Calculated properties

BiB2Se6 in P-1
functional: r2SCAN+rVV10
mean atomic volume: 27.5 Å3/atom

Hg5SeTe4 in I-4, #82
functional: PET-OMAD-S (machine-learned potential)
mean atomic volume: 33.4 Å3/atom

Al3ZnRh4 in Im-3m, #229
functional: r²SCAN
mean atomic volume: 13.2 Å3/atom

VMnWReTa4 in Pmm2, #25
functional: r²SCAN
mean atomic volume: 15.7 Å3/atom